Calculated properties

1. orthorhombic SrZn2GaGe (strontium zinc gallium germanide) [#44]: r2SCAN density of states at the Fermi level 0.20 per eV per atom